monoclinic Sc8CoNi2 (space group C2/m) | DFT (r2SCAN) | size of the Ni NMR quadrupolar coupling CQ 11.0 MHz | highest pure quadrupole resonance frequency of nickel 5.98 MHz
tetragonal YSc4Pd5 (space group P4/mmm) | DFT (r2SCAN) | reflectance dip wavelength 420 nm | reflectivity at the dip 23 %
trigonal Sr3Al3Ge2SbO14 (space group P321), oxygen vacancy, site 2d at 1/3 2/3 0.82 | r2SCAN with HSE06 band edges (remark: further charges may be stable) | ε(0/2+) − Ev 2.21 eV | Ec − ε(0/2+) 3.26 eV
monoclinic VB3 (space group C2/m), spin-orbit: if heavy | r2SCAN with the coupling to phonons | Sommerfeld constant from r2SCAN with any spin-orbit coupling correction included 2.21 mJ/(mol K²)
tetragonal magnesium metaborate (space group I4/m) | DFT (PBEsol) | me* 0.60 m₀
trigonal Y6FeSi2S14 (space group P3) | DFT (r2SCAN) (remark: without scattering by spins) | lattice thermal conductivity along the a axis at 300 K from the Boltzmann transport equation with r2SCAN 0.93 W m-1 K-1 | BTE-calculated b-direction phonon thermal conductivity κph at 300 K in r2SCAN 0.93 W m-1 K-1 | r2SCAN BTE lattice thermal conductivity along c at 300 K 1.23 W m-1 K-1 | r2SCAN-BTE orientationally averaged lattice thermal conductivity at 300 K in the isotopically pure limit 1.04 W m-1 K-1 | phonon thermal conductivity κph in the direction where it is highest, from the Boltzmann equation with r2SCAN at 300 K 1.23 W m-1 K-1
hexagonal Ca2Mg6Sn3 (space group P-62m) | DFT (r2SCAN) | NN Mg–Sn separation 2.81 Å | NN Ca–Sn separation 3.54 Å
tetragonal In2MoO6 (space group P42/mnm), hydrogen interstitial, in the growth that favours it most | r2SCAN with HSE06 band edges (remark: further charges may be stable; Its formation energy is below zero at every Fermi level, so either the crystal takes up this defect in bulk, or a competing phase that would limit it isn't listed) | E_form at the VBM (q = +1) -2.48 eV | E_form at the VBM (q = 0) -0.34 eV
YCu2Al5 (space group Immm) | DFT (r2SCAN) | average volume per atom 17 Å3/atom
trigonal EuMgNi2Ge2 (space group P-3m1) | DFT (r2SCAN) | Eu 5d partial density of states at the Fermi level per eV per Eu atom 0.44 | Eu 4f partial density of states at the Fermi level per eV per Eu atom 0.84 | Ni 3d partial density of states at the Fermi level per eV per Ni atom 0.55 | Ge 4s partial density of states at the Fermi level per eV per Ge atom 0.027 | Ge 4p partial density of states at the Fermi level per eV per Ge atom 0.46
orthorhombic silica (space group Imma) | hybrid DFT (HSE06) | ε∞ 1.80 | optical index n 1.34 | birefringence Δn 0.020 | normal-incidence reflectivity from ε∞ 0.021 | electronic polarizability αe 3.00 Å³ per formula unit [lab value: SiO2 (phase not stated): electronic permittivity = 2.3 (square of refractive index); SiO2 (quartz): refractive index = 1.544 (white light); SiO2 (quartz, P3121): size of the birefringence = 0.009 (approximate value)]
orthorhombic V2TaNbO8 (space group Pnc2), at 12 GPa | DFT (PBEsol) | unit-cell parameter a 4.759 Å | unit-cell parameter b 4.502 Å | c lattice constant 11.33 Å | ρ 6.889 g cm⁻³ | average distance from each atom to its closest neighbor 1.935 Å | average V-site bond length (6 nearest neighbors) 1.943 Å
orthorhombic LiLa3Se4 (space group Cmmm) | r2SCAN+rVV10 | lowest plasma energy ħω_p over all polarisations 3.10 eV | ratio of the second-largest to the largest principal plasma energy 1 | flat-surface solar absorptance 64 % | luminous transmittance in daylight (10 nm film) 77 % | plasmonic quality factor −ε1/ε2 at 633 nm 0.00 | reflectance (633 nm) 12 %
hexagonal EuNi5 (space group P6/mmm) | DFT (r2SCAN) | d ln μ/d ln V of the magnetic moment μ 0.35 | bulk modulus (K) 141 GPa
Ag3VSe2S2 (space group Cmm2) | r2SCAN and r2SCAN+rVV10 (remark: signs depend on the cell's orientation) | electronic contribution to the Pockels coefficient r33 1.51 pm/V | electronic contribution to the Pockels coefficient r13 0.53 pm/V | electronic contribution to the Pockels coefficient r51 0.53 pm/V | electronic contribution to the Pockels coefficient r23 0.09 pm/V | electronic contribution to the Pockels coefficient r42 0.09 pm/V
monoclinic FePdSb4(010) slab (space group P21/c), 12.7 Å film | DFT (LDA) | density of states within about 0.2 eV of the Fermi energy 0.493 states/eV per atom
AlP(110)/Ta5Sb4 interface | r2SCAN with HSE06 band edges (remark: this method failed its lab check) | ΦBn 0.83 eV | ΦBp 1.43 eV
hexagonal Ti4AuInN2 (space group P-6m2) | DFT (r2SCAN) | plasma frequency 3.25 eV | RMS Fermi velocity 3.25 ×10⁵ m/s | interconnect figure of merit ρλ 16.6 ×10⁻¹⁶ Ω m² | smallest intraband plasma frequency 2.56 eV | largest principal value of ωp 3.55 eV | resistivity × MFP along the best axis 13.4 ×10⁻¹⁶ Ω m²
Al(001)/Al-terminated V2AlC(0001) stack | r2SCAN+rVV10 (remark: this method failed its lab check) | ideal work of separation 2.26 J/m² | work of adhesion (capped at twice the metal surface energy) 2.26 J/m² | θc 28 °
orthorhombic PbSn3Te3Se (space group Amm2) | hybrid DFT (HSE06) (remark: doubtful: it includes the strain energy of another functional's geometry) | ΔE_mix vs. Cmmm PbSn3Te4 and Cmmm PbSn3Se4 -0.535 meV atom⁻¹
Hg2USe2 (space group C2/m) | r2SCAN+rVV10 | magnetic polarization J 0.21 T | DOS spin polarization at EF 69 %
amorphous 40.9Ta2O5-54TiO2-5.1Sc2O3 (mol%) | r2SCAN+rVV10 (remark: a learned potential made the glass) | mass density 6.25 g cm⁻³
SbO(PO4) (space group C2/c) | DFT (r2SCAN) | K0 101 GPa
orthorhombic NiCmO3 (space group Pnma) | r2SCAN+U | average Bader charge of Ni 1.42 e | mean net Bader charge per curium atom 2.17 e | average Bader charge of O -1.20 e